BLYP run on monoclinic Cd4ZnSeS4 in Cm finished: unit-cell volume = 528.6 Å³, number of formula units Z = 2
rev-vdW-DF2 run on monoclinic Si3I6Cl2 in C2 finished: conventional cell volume (22 atoms) = 832.0 Å³